Calculations on Cu4GeS2SnTe4 [Pmm2, #25] (1/1 superlattice) with DFT-r2SCAN yield an E_form of -0.2 eV/atom.